compound & functional & remark & result \\
\hline
Imm2 Cu2GeTe3(010) on P42/mnm TiO2(110) & r²SCAN+rVV10 & this method failed a lab check: work of separation & work of separation (WoS) 0.277 J m⁻² \\
TiO2-terminated BaTiO$_{3}$(001) (cubic perovskite structure)–Ag(001) interface & r²SCAN+rVV10 & this method failed a lab check: a work of adhesion's change between two substrates & interfacial cleavage energy 0.970 J m⁻²; W$_{ad}$ (capped at 2γ_metal) 0.973 J m⁻²; Young–Dupré contact angle 104 deg \\
cubic Si(100)/cubic ZrO$_{2}$(110) junction & r²SCAN+rVV10 & - & work of separation (WoS) 1.62 J m⁻²; shortest nearest-neighbor distance across the interface 1.66 angstrom; interface dipole (ID) 2.19 eV \\
cubic CoSi$_{2}$(110)/tetragonal CuAlS$_{2}$(110) junction & r²SCAN+rVV10 & this method failed a lab check: work of separation & work of separation (WoS) 1.48 J m⁻² \\
I-42d ZnSiAs2(110) on I-42d MgSiAs2(110) & r²SCAN+rVV10 & - & interfacial separation energy per unit area 1.05 J m⁻²; distance between the closest film and substrate atoms 2.34 angstrom; interfacial dipole step Δ$_{dip}$ 0.31 eV \\
orthorhombic Sn$_{2}$S$_{3}$(101)/tetragonal Bi$_{2}$O$_{2}$Se(103) junction & r²SCAN+rVV10 & - & work of separation (WoS) 0.26 J m⁻²; shortest nearest-neighbor distance across the interface 3.19 angstrom; interface dipole (ID) 0.27 eV \\
Im-3m Nb(110) on Fm-3m Cu(110), fit 3 & r²SCAN+rVV10 & - & work of separation (WoS) 3.57 J m⁻²; shortest nearest-neighbor distance across the interface 2.46 angstrom; contact potential difference Φ(Nb) − Φ(Cu) 0.117 eV \\
tetragonal WSi$_{2}$(110)/fluorite-type PrH$_{2}$(111) junction & r²SCAN+rVV10 & - & work of separation (WoS) 2.33 J m⁻²; shortest nearest-neighbor distance across the interface 1.77 angstrom; contact potential difference Φ(WSi$_{2}$) − Φ(PrH$_{2}$) 1.43 eV \\
body-centered tetragonal In(101)/orthorhombic ZrSi(001) junction, fit 4 & r²SCAN+rVV10 & - & work of separation (WoS) 1.71 J m⁻²; shortest nearest-neighbor distance across the interface 2.68 angstrom; contact potential difference Φ(In) − Φ(ZrSi) 0.392 eV \\
hexagonal C(0001)/InSe(0001) [P$\bar{6}$m2] junction & r²SCAN+rVV10 & this method failed a lab check: work of separation & work of separation (WoS) 0.28 J m⁻² \\
D0a TaNi$_{3}$(010)/zinc-blende AlSb(110) junction & r²SCAN+rVV10 & this method failed a lab check: work of separation & work of separation (WoS) 3.03 J m⁻² \\
Cr(110) on Ti-ended Ti3AlC2(0001) (312 MAX structure) & r²SCAN+rVV10 & - & interfacial cleavage energy 4.22 J m⁻²; W$_{ad}$ (capped at 2γ_metal) 4.22 J m⁻²; interfacial spacing d 2.44 angstrom \\
α-Cr$_{2}$O$_{3}$(0001)/rhombohedral AlF$_{3}$(0001) junction, fit 2 & r²SCAN+rVV10 & - & work of separation (WoS) 2.13 J m⁻²; shortest nearest-neighbor distance across the interface 1.85 angstrom; interface dipole (ID) -2.44 eV \\
CoSi(110) (FeSi structure)–Pt(111) interface & r²SCAN+rVV10 & this method failed its lab check & interfacial cleavage energy 4.22 J m⁻²; W$_{ad}$ (capped at 2γ_metal) 4.20 J m⁻² \\
fcc Pd(100)/zinc-blende AlSb(100) junction & r²SCAN+rVV10 & this method failed a lab check: work of separation & work of separation (WoS) 3.64 J m⁻² \\
Cmcm LaRh(010) on Cmcm Ta3N5(001) & r²SCAN+rVV10 & this method failed a lab check: work of separation & work of separation (WoS) 2.05 J m⁻² \\